DFT results

| compound | space group | case | theory | remark | result |
|---|---|---|---|---|---|
| ordered Rb0.75K0.25I | #65 | -3% biaxial strain in the (001) plane, other dimensions held | GGA-PBEsol | - | frequency of the lowest Γ-point optical mode (negative values denote imaginary frequencies) 18.33 cm⁻¹; average electronic part of the relative permittivity 2.992; long-wavelength index of refraction (isotropic average) 1.730 |
| Al2Ba2Se5 | #164 | - | SevenNet-l3i5+D3(BJ) (machine-learned potential) | - | frequency of the lowest Γ-point optical mode (negative values denote imaginary frequencies) 48.65 cm⁻¹ |
| ordered Ga0.25Al0.75N | #156 | at 5 GPa | r²SCAN | - | frequency of the lowest Γ-point optical mode (negative values denote imaginary frequencies) 130.3 cm⁻¹; average κL at 300 K 179.2 W m⁻¹ K⁻¹; lattice thermal conductivity perpendicular to the c axis at 300 K 220.5 W m⁻¹ K⁻¹; lattice thermal conductivity in the c direction at 300 K 96.45 W m⁻¹ K⁻¹; directionally averaged lattice thermal conductivity at 300 K without isotope scattering 187.1 W m⁻¹ K⁻¹ |
| Ca6S5Se | #12 | at 4 GPa | GGA-PBEsol | - | frequency of the lowest Γ-point optical mode (negative values denote imaginary frequencies) 131.8 cm⁻¹; average electronic part of the relative permittivity 5.500; long-wavelength index of refraction (isotropic average) 2.345 |
| NbY6O12 | #148 | - | MACE-MPA-0 (machine-learned potential) | - | frequency of the lowest Γ-point optical mode (negative values denote imaginary frequencies) 102.6 cm⁻¹ |
| Rh2Zr2AsP | #115 | - | SevenNet-0 (machine-learned potential) | - | frequency of the lowest Γ-point optical mode (negative values denote imaginary frequencies) 43.24 cm⁻¹ |
| pyrite-type GeN2 | - | - | AM05 | - | frequency of the lowest Γ-point optical mode (negative values denote imaginary frequencies) 217.1 cm⁻¹; average electronic part of the relative permittivity 7.374; long-wavelength index of refraction (isotropic average) 2.716; signed birefringence (nε − nω) 0.000 |
| PtFe2Mo | #119 | - | LDA | - | frequency of the lowest Γ-point optical mode (negative values denote imaginary frequencies) 144.7 cm⁻¹ |
| Ir2BaAs2 | #139 | - | rev-vdW-DF2 | - | frequency of the lowest Γ-point optical mode (negative values denote imaginary frequencies) 77.49 cm⁻¹ |
| mercury(II) oxide | #154 | - | r2SCAN+D3(BJ) | - | frequency of the lowest Γ-point optical mode (negative values denote imaginary frequencies) 39.66 cm⁻¹ |
| Bi4ZrHf3Y4 | #12 | - | GGA-PBEsol | - | frequency of the lowest Γ-point optical mode (negative values denote imaginary frequencies) -28.52 cm⁻¹ |
| LiN3 | R-3m | - | GGA-PBEsol | - | frequency of the lowest Γ-point optical mode (negative values denote imaginary frequencies) 111.1 cm⁻¹; average electronic part of the relative permittivity 2.817; long-wavelength index of refraction (isotropic average) 1.678; signed birefringence (nε − nω) 0.563 |
| NiAgMo6 | #200 | - | MACE-MPA-0 (machine-learned potential) | - | frequency of the lowest Γ-point optical mode (negative values denote imaginary frequencies) 88.36 cm⁻¹ |
| ZrSn2S4Se2 | P3m1 | +1.5% uniaxial strain along [11-20] | HSE06+D3(BJ) | - | frequency of the lowest Γ-point optical mode (negative values denote imaginary frequencies) 26.85 cm⁻¹ |
| BaCrF6 | R-3m | +1% biaxial strain in the (0001) plane, other dimensions held | r²SCAN | doubtful: the run may have ended in a false, metastable or unconverged electronic or spin state | frequency of the lowest Γ-point optical mode (negative values denote imaginary frequencies) -630.7 cm⁻¹ |
| cadmium metatantalate | #44 | - | r²SCAN | - | frequency of the lowest Γ-point optical mode (negative values denote imaginary frequencies) 67.92 cm⁻¹; average electronic part of the relative permittivity 5.142; long-wavelength index of refraction (isotropic average) 2.268 |